Calculated properties

Calculations on A15-type V3Ge with HSEsol yield a unit cell volume of 102.4 Å³, a number of formula units Z of 2 and a volume per atom of 12.80 Å³.